Calculated properties

Within TM, V_Ti⁰ in ordered Hf0.2Ti0.8C (space group #87) (40-site supercell, all Δμ = 0 relative to the elemental phases) (remark: doubtful: it includes the strain energy of another functional's geometry) is found to have a formation energy of 9.2 eV.

LiNb3O8 (space group Cm) was studied in r2SCAN meta-GGA (remark: signs depend on the cell's orientation), where its piezoelectric stress coefficient (e11) equals 0.36 C/m², its piezoelectric stress coefficient (e12) equals 1.19 C/m², its piezoelectric stress coefficient (e13) equals -1.05 C/m², its piezoelectric stress coefficient (e15) equals 0.42 C/m², its piezoelectric stress coefficient (e24) equals 0.32 C/m² and its piezoelectric stress coefficient (e26) equals -0.19 C/m².

Bi3Cr2FeO12 (space group #15) was studied in r2SCAN+U, where its electron mass (at 4° from c) equals 1.9 m_e, its electron mass (at 4° from the normal to the bc plane) equals 7.0 m_e and its electron mass (along b) equals 12 m_e.

Within HSE06 hybrid DFT, AgLi3S2 (space group #72) is found to have a calculated least direct gap of 3.18 eV and a calculated band gap with spin-orbit coupling of 3.16 eV.

When unstrained AgAlS2 (chalcopyrite, I-42d) is measured, the band gap is 3.13 eV. Within HSE06 hybrid DFT, AgAlS2 (space group #156) (applied [1-100]–[0001] shear of +4.5%) is found to have a calculated smallest direct gap of 2.910 eV, a hole mass (harmonic mean over directions) of 0.660 m_e, an energy relative to the unstrained cell of 2.626 meV/atom and a shear stress of 1.016 GPa.

Within r2SCAN meta-GGA, Ag2Ir2O7 (space group #227) is found to have a site moments (Ag) of 0.03 μB and a site moments (Ir) of 0.13 μB.

Bi4Ca12N3P (space group #229) was studied in r2SCAN meta-GGA, where its r2SCAN gap without the coupling equals 0.66 eV.

Within r2SCAN meta-GGA, ScCo3As2 (space group C2/m) is found to have a plasma frequency of 2.04 eV, a rms Fermi velocity of 1.96 ×10⁵ m/s, a resistivity times mean free path of 25.2 ×10⁻¹⁶ Ω m², a lowest plasma frequency of 1.24 eV, a highest plasma frequency of 2.51 eV and a resistivity times mean free path along best axis of 17.2 ×10⁻¹⁶ Ω m².

Within r2SCAN meta-GGA, Mg6Pd2Pt (space group P-3m1) is found to have a field gradient Vzz (Pd) of -1.89 ×10²¹ V/m², a field gradient's asymmetry (Pd) of 0.00, a quadrupole coupling size (Pd) of 30.1 MHz and a highest NQR line (Pd) of 9.04 MHz.

FePt2 (space group #189) was studied in r2SCAN meta-GGA, where its elastic constant (C11) equals 354 GPa, its elastic constant (C12) equals 187 GPa, its elastic constant (C13) equals 157 GPa, its elastic constant (C33) equals 376 GPa and its elastic constant (C44) equals 67.0 GPa.

Within HSE06 hybrid DFT, O on P's site in GaAlP2 (space group P-4m2) is found to have a transition level above valence band (+1/-1) of 1.54 eV and a transition level below conduction band (+1/-1) of 0.74 eV.

Within r2SCAN meta-GGA, BLaN2 (space group #2) is found to have a binding energy of a hydrogen-like donor of 96.3 meV, an orbital radius of a hydrogen-like donor of 3.7 Å and a static permittivity that screens a point charge of 20.7.

Within MACE-MPA-0 (machine-learned potential), Al2NiPd (space group #4) is found to have a volume of 14 Å³ per atom.

BaPt5Si2 (space group Immm) was studied in r2SCAN meta-GGA, where its unscreened plasma energy of free electrons equals 4.01 eV, its least unscreened plasma energy over polarisations equals 2.95 eV, its lowest plasmon equals 14.93 eV, its plasmonic quality −ε1/ε2 at 633 nm equals 0.15, its sunlight absorbed by an opaque piece equals 42 % and its daylight through a 10 nm film equals 26 %.

Within r2SCAN+rVV10, Cl3CuK2 (space group #62) is found to have a mean phonon frequency (K) of 120 cm-1, a mean phonon frequency (Cu) of 94 cm-1 and a mean phonon frequency (Cl) of 153 cm-1.

Al20LaTi2(110) (space group #227) (terminated by 1.5 Al (out of 5 Al) over half a layer of TiAl, 2 Al, 3.5 Al (out of 5 Al) and LaTiAl5) was studied in r2SCAN meta-GGA, where its surface energy equals 1.4 J/m².